KLi2YI6 (potassium lithium yttrium iodide) (space group R3); r2SCAN+rVV10; mean Bader charge (K) 0.82 e; mean Bader charge (Li) 0.91 e; mean Bader charge (Y) 1.99 e; mean Bader charge (I) -0.77 e
Rb2Y2PaS6 (rubidium yttrium protactinium sulfide) (space group C2/m); r2SCAN+rVV10; mean Bader charge (Rb) 0.82 e; mean Bader charge (Y) 2.03 e; mean Bader charge (Pa) 2.24 e; mean Bader charge (S) -1.33 e
intermetallic La2Pt5Ga3 (space group Ibam); r²SCAN; mean Bader charge (La) 1.69 e; mean Bader charge (Pt) -0.97 e; mean Bader charge (Ga) 0.50 e
intermetallic Ca3Cu2Sn3 (space group C2/m); r²SCAN; mean Bader charge (Ca) 1.35 e; mean Bader charge (Cu) -0.57 e; mean Bader charge (Sn) -0.97 e
FeCo14Zn (space group Amm2); r²SCAN; mean Bader charge (Fe) 0.28 e; mean Bader charge (Co) -0.02 e; mean Bader charge (Zn) 0.02 e
YHf2Co2 (space group I4/mmm); r²SCAN; mean Bader charge (Y) 1.60 e; mean Bader charge (Hf) 0.99 e; mean Bader charge (Co) -1.79 e
CrMoS4 (chromium molybdenum sulfide) (space group P-6m2); r2SCAN+rVV10; mean Bader charge (Cr) 1.30 e; mean Bader charge (Mo) 1.30 e; mean Bader charge (S) -0.65 e
In3Sn3Se8 (space group R-3m); r2SCAN+rVV10; mean Bader charge (In) 1.16 e; mean Bader charge (Sn) 1.04 e; mean Bader charge (Se) -0.83 e
FeGeOSe (space group Pca2_1); r2SCAN+rVV10; mean Bader charge (Fe) 1.22 e; mean Bader charge (Ge) 0.90 e; mean Bader charge (O) -1.31 e; mean Bader charge (Se) -0.82 e
HfAs8O18 (space group C2/c); r²SCAN; mean Bader charge (Hf) 2.85 e; mean Bader charge (As) 2.39 e; mean Bader charge (O) -1.22 e
AsO2 (space group Pc); r2SCAN+rVV10; mean Bader charge (As) 2.39 e; mean Bader charge (O) -1.19 e
intermetallic BaIrInSn (space group R3m); r²SCAN; mean Bader charge (Ba) 1.23 e; mean Bader charge (Ir) -1.38 e; mean Bader charge (In) 0.08 e; mean Bader charge (Sn) 0.07 e
w-boron nitride (space group P6_3mc); r²SCAN; mean Bader charge (B) 2.26 e; mean Bader charge (N) -2.26 e
Ba2PtAuZn6 (space group Fm-3m); r²SCAN; mean Bader charge (Ba) 1.19 e; mean Bader charge (Pt) -1.42 e; mean Bader charge (Au) -1.31 e; mean Bader charge (Zn) 0.06 e
intermetallic W2RhPt2 (space group C2/m); r²SCAN; mean Bader charge (W) 0.81 e; mean Bader charge (Rh) -0.36 e; mean Bader charge (Pt) -0.63 e
SrGe2P2 (space group P4_2mc); r²SCAN; mean Bader charge (Sr) 1.50 e; mean Bader charge (Ge) 0.33 e; mean Bader charge (P) -1.08 e
RbIn(SeO3)2 (space group Pnma); r²SCAN; mean Bader charge (Rb) 0.90 e; mean Bader charge (In) 2.05 e; mean Bader charge (Se) 2.03 e; mean Bader charge (O) -1.17 e
intermetallic Y2Mn2Ni15 (space group R-3m); r²SCAN; mean Bader charge (Y) 1.74 e; mean Bader charge (Mn) 0.59 e; mean Bader charge (Ni) -0.31 e
intermetallic PdCuAg (space group Cmcm); r²SCAN; mean Bader charge (Pd) -0.26 e; mean Bader charge (Cu) 0.19 e; mean Bader charge (Ag) 0.07 e
PdN2F3 (space group C2/m); r2SCAN+rVV10; mean Bader charge (Pd) 1.61 e; mean Bader charge (N) 0.05 e; mean Bader charge (F) -0.57 e
Fe5O8 (space group C2/m); r2SCAN+U; mean Bader charge (Fe) 1.92 e; mean Bader charge (O) -1.20 e
Ba3MgSi2 (barium magnesium silicide) (space group Ibam); r²SCAN; mean Bader charge (Ba) 1.10 e; mean Bader charge (Mg) 1.43 e; mean Bader charge (Si) -2.36 e
TeOF2 (space group Pnna); r2SCAN+rVV10; mean Bader charge (Te) 2.65 e; mean Bader charge (O) -1.19 e; mean Bader charge (F) -0.73 e
intermetallic ZrAgAu (space group Imm2); r²SCAN; mean Bader charge (Zr) 1.56 e; mean Bader charge (Ag) -0.48 e; mean Bader charge (Au) -1.08 e